Compound & Symmetry & Theory & Result \\
\hline
AcSb$_{5}$O$_{12}$ & R-3m & r²SCAN & average Bader volume of Ac 19.7 Å3; average Bader volume of Sb 14.5 Å3; average Bader volume of O 14.3 Å3 \\
Sr$_{2}$Rh$_{6}$As$_{5}$ & I4/mmm & r²SCAN & lightness in the CIE L*a*b* color space 76; CIELAB red-green coordinate a* 0.00; CIE 1976 b* coordinate 5; colour coordinate C* (CIELAB) 5 \\